First-principles data

PET-OMAD-S+D3(BJ) (machine-learned potential) gives MgRbCl<sub>3</sub> [Pm-3m, no. 221] a volume of the conventional unit cell of 118.1 Å³ and a number of formula units Z of 1.

PBEsol gives SnPd<sub>4</sub>Ag [F-43m, no. 216] a unit cell volume of 402.0 Å³ and a number of formula units Z of 4.

r²SCAN+rVV10 gives CuTi₂SbO₆ [P-3, No. 147] a cell volume of 254.6 Å³, a number of atoms in the cell of 20 and a volume per atom of 12.73 Å³.

PET-MAD-S 1.6 (machine-learned potential) gives LiO<sub>3</sub> [Imm2, no. 44] a volume of the unit cell of 75.03 Å³ and a number of atoms in the cell of 8.

r2SCAN predicts that Ti2PtAl3 [P63/mmc] has a volume of the unit cell of 188.3 Å³ and a number of formula units Z of 2.

SCAN+rVV10 gives RuLiBr<sub>4</sub> [I-4, no. 82] a conventional cell volume (12 atoms) of 358.4 Å³.

r2SCAN predicts that Fe<sub>2</sub>NbHf [Fm-3m, no. 225] has a cell volume V of 240.3 Å³, a number of formula units Z of 4 and a volume per atom of 15.02 Å³.

HSEsol gives VNi [Pm-3m, no. 221] a conventional cell volume of 24.40 Å³, a number of atoms in the cell of 2 and a volume per atom of 12.20 Å³.

r2SCAN gives CsAsSTe [R3m, no. 160] a unit cell volume (hexagonal axes) of 369.1 Å³, a number of atoms in the cell of 12 and a volume per atom of 30.76 Å³.

r2SCAN gives AgCo<sub>2</sub>Sc<sub>5</sub> [I4/mcm, no. 140] a unit-cell volume (32 atoms) of 611.2 Å³.

r2SCAN predicts that AlScO<sub>3</sub> perovskite [Pnma, no. 62] has a conventional cell volume of 185.4 Å³ and a number of formula units Z of 4.

PET-OMAD-S (machine-learned potential) gives Na<sub>3</sub>K<sub>5</sub>O<sub>4</sub> [P-43m, no. 215] a unit cell volume of 225.5 Å³ and a number of formula units Z of 1.

r2SCAN gives Ni<sub>3</sub>CoGe<sub>4</sub> [Pm, no. 6] a cell volume of 105.2 Å³, a number of formula units Z of 1 and a volume per atom of 13.15 Å³.

r2SCAN predicts that Cd<sub>2</sub>N [Pbcn, no. 60] has a volume of the conventional unit cell (12 atoms) of 202.6 Å³ and a volume per atom of 16.88 Å³.

PBEsol gives bcc Li a volume of the conventional unit cell of 40.92 Å³ and a number of atoms in the cell of 2.

r2SCAN predicts that InAlTe2 [I4/mcm] has a unit-cell volume (16 atoms) of 501.0 Å³ and a volume per atom of 31.31 Å³.

PBE predicts that Bi₃AlO₆ [Cm, No. 8] has a unit cell volume of 301.0 Å³ and a number of formula units Z of 2.

PBEsol gives Mg<sub>5</sub>STe<sub>4</sub> [I-4, no. 82] a volume of the conventional unit cell of 616.6 Å³, a number of formula units Z of 2 and a volume per atom of 30.83 Å³.

r2SCAN gives Tl<sub>2</sub>SeI<sub>4</sub> [I4/mmm, no. 139] a unit cell volume of 593.6 Å³ and a number of formula units Z of 2.

r2SCAN predicts that AgAu<sub>3</sub>CaSr [C2, no. 5] has a volume of the unit cell of 580.6 Å³ and a number of formula units Z of 4.

r²SCAN+D4 gives (C<sub>4</sub>H<sub>6</sub>O<sub>4</sub>)(Br<sub>2</sub>) [P-1, no. 2] a volume of the conventional unit cell (16 atoms) of 207.8 Å³.

r2SCAN gives Pd<sub>3</sub>B [P6<sub>3</sub>22, no. 182] a unit cell volume of 106.2 Å³, a number of formula units Z of 2 and a volume per atom of 13.27 Å³.

SevenNet-0 (machine-learned potential) predicts that Al<sub>3</sub>GaAs<sub>2</sub>P<sub>2</sub> [Pm, no. 6] has a unit-cell volume of 177.5 Å³ and a number of formula units Z of 1.

PBEsol gives Ga<sub>5</sub>FeLa [P4/mmm, no. 123] (remark: not the ground state; doubtful) a volume of the unit cell (7 atoms) of 127.2 Å³.

r2SCAN gives Fe<sub>6</sub>ScB<sub>6</sub> [Cmmm, no. 65] a volume of the conventional unit cell (26 atoms) of 241.3 Å³.

r2SCAN gives SnCo<sub>2</sub>Th<sub>2</sub> [Cmmm, no. 65] a unit cell volume of 222.2 Å³ and a number of formula units Z of 2.

r²SCAN+rVV10 predicts that LiPo<sub>4</sub>Te<sub>3</sub> [Pbam, no. 55] has a unit cell volume (32 atoms) of 1068 Å³.

r²SCAN+rVV10 predicts that NaBa7Bi3Te3 [R3] has a volume of the conventional unit cell (hexagonal axes) of 1728 Å³ and a number of formula units Z of 3.

r2SCAN gives MnNiO2 [Cmmm] (remark: doubtful) a unit cell volume of 159.2 Å³ and a number of formula units Z of 4.

r2SCAN gives InHf<sub>2</sub>N [R-3m, no. 166] a unit cell volume (hexagonal axes) of 201.0 Å³ and a number of formula units Z of 3.

PBEsol gives β-HfBaP<sub>2</sub>O<sub>8</sub> a cell volume V of 177.4 Å³ and a number of formula units Z of 1.

r²SCAN+U predicts that NpZnO<sub>4</sub> [Cmmm, no. 65] has a volume of the conventional unit cell (12 atoms) of 147.8 Å³ and a volume per atom of 12.32 Å³.